First-principles data

compound; space group; system; method; result; observed
LaNpTe6; Amm2; -; r2SCAN+rVV10; computed band gap with SOC 0.00 eV; -
AuCuCa2As2; P-6m2, hexagonal; -; DFT (r2SCAN); computed band gap with SOC 0.00 eV; -
SnCdAs2; P-4m2, tetragonal; -; hybrid DFT (HSE06); computed band gap with SOC 0.00 eV; SnCdAs2 (chalcopyrite, I-42d): band gap 0.26 eV (298 K)
Ba4GaI2Br; P2/m; -; hybrid DFT (HSE06); computed band gap with SOC 0.00 eV; -
Na3Rh2US6; C2/m; -; DFT (r2SCAN); computed band gap with SOC 0.00 eV; -
CuGaS2; I-42d; -; dielectric-dependent hybrid r2SCAN; computed band gap with SOC 2.31 eV; band gap 2.4 eV
Y8GeTe3Se3; R-3m, rhombohedral; -; hybrid DFT (HSE06); computed band gap with SOC 0.00 eV; -
TaMnCu6S8; P-4m2, tetragonal; -; hybrid DFT (HSE06); computed band gap with SOC 1.13 eV; -
Pt5Co; P4/mmm, tetragonal; -; DFT (r2SCAN); computed band gap with SOC 0.00 eV; -
GaIrBa6; Pm, monoclinic; -; DFT (r2SCAN); computed band gap with SOC 0.00 eV; -
SnPt2BaSb; P21/m, monoclinic; -; DFT (r2SCAN); computed band gap with SOC 0.00 eV; -
W2Rh3B5; Imm2; -; DFT (r2SCAN); computed band gap with SOC 0.00 eV; -
Cm3P2S; Immm, orthorhombic; -; DFT (r2SCAN); computed band gap with SOC 0.00 eV; -
Pa5CN4; Immm; -; DFT (r2SCAN); computed band gap with SOC 0.00 eV; -
IrTa2Si2; C2/m, monoclinic; -; DFT (r2SCAN); computed band gap with SOC 0.00 eV; -
PbPtLuLi; F-43m, cubic; -; DFT (r2SCAN); computed band gap with SOC 0.00 eV; -
Hf2ZnAl3; R-3m; -; DFT (r2SCAN); computed band gap with SOC 0.00 eV; -
CuGaS1.5Se0.5; I-42d; random alloy; hybrid DFT (HSE06); "computed band gap with SOC 1.92 eV; computed band-gap bowing 0.12 eV"; undoped CuGaS1.5Se0.5 (alloy, I-42d): optical gap 2.14 eV (temperature not clearly stated, probably 77 K, absorption)
PtAuBi; F-43m; -; DFT (r2SCAN); computed band gap with SOC 0.00 eV; -
Pd6Ba12Sb; Im-3, cubic; -; DFT (r2SCAN); computed band gap with SOC 0.00 eV; -
SnIn5Pt3; C2/c, monoclinic; -; DFT (r2SCAN); computed band gap with SOC 0.00 eV; -
Au2AgIn; Pmmn; -; DFT (r2SCAN); computed band gap with SOC 0.00 eV; -
PtMg3Sc4; P4/mmm, tetragonal; -; DFT (r2SCAN); computed band gap with SOC 0.00 eV; -
CuSr2Li3Si2O8; P2, monoclinic; -; hybrid DFT (HSE06); computed band gap with SOC 3.95 eV; -
Pt2PdRu; P4/mmm, tetragonal; -; DFT (r2SCAN); computed band gap with SOC 0.00 eV; -
IrCo3Sc2; P63/mmc, hexagonal; -; DFT (r2SCAN); computed band gap with SOC 0.00 eV; -
Hf4TiIn; C2/m; -; DFT (r2SCAN); computed band gap with SOC 0.00 eV; -
Ag2.25Cu0.75PS4; Pmn21; random alloy; hybrid DFT (HSE06); "computed band gap with SOC 2.26 eV; computed band-gap bowing -0.01 eV"; -
IrTa3; Pm-3n, cubic; -; DFT (r2SCAN); computed band gap with SOC 0.00 eV; band gap 0 eV (A15, a metal, no gap)
Cu2Bi2LaO4S2; I4/mmm, tetragonal; -; r2SCAN+rVV10; computed band gap with SOC 0.00 eV; -
HfCo4Zn; F-43m; -; DFT (r2SCAN); computed band gap with SOC 0.00 eV; -
Sc2IrPd; Fm-3m; -; DFT (r2SCAN); computed band gap with SOC 0.00 eV; -